Li4MnPtO6 in C2, monoclinic; r2SCAN+U; magnetization 0.33 T
Ni2Cu in Cmcm, orthorhombic; r²SCAN; magnetization 0.44 T; spin polarization at the Fermi level -73 %
CuCoF6 in P-1, triclinic; r2SCAN+U; magnetization 0.25 T
Ba3Zn4Sn2 in C2/m, monoclinic; r²SCAN; magnetization 0.030 T; spin polarization at the Fermi level 33 %
Ba3Ag2Si4 in C2/m, monoclinic; r²SCAN; magnetization 0.018 T; spin polarization at the Fermi level -5 %
CsLiEu2O4 in Cmcm, orthorhombic; r²SCAN; magnetization 1.09 T; spin polarization at the Fermi level 100 %